First-principles data

[r²SCAN] O₂Sn [P4₂/mnm], interstitial F diffusion, rutile, -1 charge state: migration barrier (along [0 0 1]) = 0.09 eV, upper bound on the migration barrier (in all three dimensions) = 1.45 eV
[RPA+ on r2SCAN's orbitals] O₃Sc₂, interstitial Cu diffusion, bixbyite, +1 charge state (remark: this method missed its lab check): migration barrier (in all three dimensions) = 0.17 eV
[HSE06] O₂Ti, interstitial F diffusion, rutile, -1 charge state (remark: In r2SCAN a form with the displaced host atom further from the guest, or the host further rearranged, lies up to 0.2 eV below the lowest compact form; this method missed its lab check): migration barrier (along [0 0 1]) = 0.29 eV
[RPA+ on r2SCAN's orbitals] CaF₂, interstitial Ni diffusion, fluorite-type, +2 charge state, unpaired electrons: 2 (remark: this method missed its lab check): migration barrier (in all three dimensions) = 2.21 eV
[r2SCAN on a learned potential's paths] N₄Ti₃V [Pm3̄m], migration of the N vacancy, path: the easiest: migration barrier = 3.31 eV
[CCSD(T) embedded in RPA+] N₂OSi₂, interstitial Fe diffusion, orthorhombic, neutral, unpaired electrons: 2 (remark: this method missed its lab check): migration barrier (along [0 0 1]) = 0.47 eV
[RPA+ on r2SCAN's orbitals] La₂O₃, interstitial Ca diffusion, hexagonal, +2 charge state (remark: this method missed its lab check): migration barrier (within the (0 0 1) plane) = 1.65 eV
[HSE06] ZnO, In migration by the vacancy mechanism, wurtzite, on Zn's site, paired with a vacancy of Zn, charge -1 (remark: this method missed its lab check): migration barrier (within the (0 0 1) plane) = 1.22 eV
[RPA+ on HSE06's orbitals] LiTaO3, Ag migration by the interstitial mechanism, rhombohedral, charge +1 (remark: this method missed its lab check): migration barrier (in all three dimensions) = 2.08 eV
[r²SCAN] YOF [R-3m], Br migration by the interstitial mechanism, rhombohedral, charge +1: migration barrier (in all three dimensions) = 1.84 eV
[r²SCAN] BeO [P63mc], Cr migration by the interstitial mechanism, wurtzite, charge +3, unpaired electrons: 3: migration barrier (within the (0 0 1) plane) = 2.02 eV, upper bound on the migration barrier (in all three dimensions) = 2.45 eV
[r²SCAN] GaP, diffusion of the Ge(Ga)-V(Ga) complex, zinc-blende, -2 charge state (remark: this method missed its lab check): migration barrier (in all three dimensions) = 2.31 eV
[RPA+ on r2SCAN's orbitals] CSi, interstitial Mg diffusion, 4H, +2 charge state (remark: this method missed its lab check): migration barrier (within the (0 0 1) plane) = 2.72 eV
[r²SCAN] C [Fd3̄m], interstitial Li diffusion, diamond-cubic, +1 charge state: migration barrier (in all three dimensions) = 1.90 eV
[RPA+ on r2SCAN's orbitals] O₃Y₂, interstitial Ni diffusion, bixbyite, neutral (remark: this method missed its lab check): migration barrier (in all three dimensions) = 1.51 eV
[HSE06] BAs, Zr migration by the interstitial mechanism, zinc-blende, charge 0 (remark: this method missed its lab check): migration barrier (in all three dimensions) = 2.33 eV
[HSE06 on a learned potential's paths] AgPO3 [P21/c], Ag migration by the vacancy mechanism, charge: 1, path: the easiest: migration barrier = 0.51 eV
[RPA+ on r2SCAN's orbitals] GaN, diffusion of the Zr(Ga)-V(Ga) complex, wurtzite, -2 charge state (remark: this method missed its lab check): migration barrier (in all three dimensions) = 2.71 eV
[HSE06] AlN [P6₃mc], interstitial H diffusion, wurtzite, +1 charge state: migration barrier (within the (0 0 1) plane) = 0.94 eV
[r2SCAN+U on a learned potential's paths] CoO₂Pt delafossite, migration of the O vacancy, path: the easiest: migration barrier = 4.57 eV